[r2SCAN meta-GGA] NiMn₄Zr₅ (#123): unscreened plasma energy of free electrons = 3.24 eV, least unscreened plasma energy over polarisations = 1.72 eV, lowest plasmon = 15.41 eV, plasmonic quality −ε1/ε2 at 633 nm = 0.22, sunlight absorbed by an opaque piece = 39 %, daylight through a 10 nm film = 22 %